Computed values

formula; space group; method; result
tetragonal SnSiGe2; P-4m2; PET-MAD-S 1.6 (machine-learned potential); unit-cell volume (4 atoms) 99.48 Å³
rhombohedral Y2Co17; -; r²SCAN; unit cell volume (hexagonal axes, Z = 3) 716.5 Å³
Ti2VSi3; Amm2; HSE06; cell volume (12 atoms) 165.3 Å³
HfZr2S3Se3; P3m1; r2SCAN+D3(BJ); "volume of the conventional unit cell 215.3 Å³; number of atoms in the cell 9"
monoclinic Ag8Cu; C2/m; GFN1-xTB (tight binding); "volume of the conventional unit cell 330.8 Å³; number of formula units Z 2"
trigonal diyttrium dioxide sulfide; -; r²SCAN; "conventional cell volume 82.19 Å³; number of atoms in the cell 5"
rhombohedral CsRb4I5; R-3m; r2SCAN+rVV10; "unit cell volume (hexagonal axes, 30 atoms) 1504 Å³; volume per atom 50.15 Å³"
CuAu-ordered InGaP2; P-4m2; GGA-PBEsol; "volume of the conventional unit cell 90.38 Å³; number of formula units Z 1"
hexagonal TiW3P4; P-6m2; r²SCAN; unit cell volume (Z = 1) 126.7 Å³
monoclinic YSc5SiSe3S2; Cm; GGA-PBEsol; "conventional cell volume 466.6 Å³; number of formula units Z 2"
La4LuSc3O12; P-1; PET-MAD-S 1.6 (machine-learned potential); "conventional cell volume 271.0 Å³; number of atoms in the cell 20"
orthorhombic HfZr3C4; Cmmm; PET-OMat-S (machine-learned potential); unit cell volume (16 atoms) 206.7 Å³
tetragonal CoPt; I4_1/amd; SevenNet-l3i5 (machine-learned potential); "unit cell volume 108.1 Å³; number of formula units Z 4; volume per atom 13.51 Å³"
CsYAgTe3; Cmcm; optB86b-vdW; unit cell volume (24 atoms) 836.4 Å³
cubic Ba2SnBiO6; Fm-3m; OFR2; "unit-cell volume 613.4 Å³; number of formula units Z 4; volume per atom 15.34 Å³"
tetragonal Y2Mo2O7; I4_1/a; r2SCAN+U+rVV10; "volume of the unit cell 541.6 Å³; number of formula units Z 4; volume per atom 12.31 Å³"
orthorhombic Fr2PtP2; Cmcm; r2SCAN+rVV10; unit cell volume (Z = 4) 653.0 Å³
TiO; P-6m2; GGA-PBE; "unit cell volume 19.68 Å³; number of formula units Z 1"
monoclinic WVO4; P2/c; GGA-PBE; unit cell volume (Z = 2) 132.1 Å³
CsFeS2; I-42d; r²SCAN; "volume of the unit cell 460.3 Å³; number of atoms in the cell 16"
Eu2Zn3In; Cm; PET-OMat-S (machine-learned potential); "unit cell volume (12 atoms) 289.2 Å³; volume per atom 24.10 Å³"
anatase (titanium(IV) oxide); -; SCAN; unit cell volume (Z = 4) 136.7 Å³
hexagonal Cs2KZn3As3; P6_3/mmc; r2SCAN+rVV10; unit cell volume (18 atoms) 513.4 Å³
beta-Cu2P2O7; C2/m; SevenNet-l3i5 (machine-learned potential); "unit cell volume 255.3 Å³; number of formula units Z 2; volume per atom 11.60 Å³"